Calculated properties

formula  space group  case  functional  result
Ta₂Mo₂CN  Pm, monoclinic  -  optPBE-vdW  volume 13.3 Å³/atom
Ag₂CuAl₄  R3m, rhombohedral  -3% (0001) biaxial strain  r²SCAN  lattice constant a 2.804 Å; lattice constant c 46.29 Å; density 6.122 g/cm³; mean distance to the nearest neighbour 2.699 Å; shortest distance from Ag to its first shell of neighbours 2.800 Å; longest distance from Ag to its first shell of neighbours 2.812 Å
stannite-type AZTS  -  -  DFT-LDA  energy of formation -0.43 eV/atom
AuHg2GaS4  I-42m  -  BLYP  lowest optical phonon at the zone centre (negative if imaginary) -25.09 cm⁻¹
Hf₂BiP  P6₃/mmc, hexagonal  -  r²SCAN  calculated band gap with spin-orbit coupling 0.00 eV
Nb₂FeB₂(100)  P4/mbm, tetragonal  a half layer of Fe termination above B  r²SCAN  surface energy 3.32 J/m2
Bi₂CoSnO₆  Pc, monoclinic  -  r²SCAN+U+rVV10  energy of formation -1.50 eV/atom
CdIr₂S₄  Fd3̄m, cubic  -  HSE  calculated band gap 2.14 eV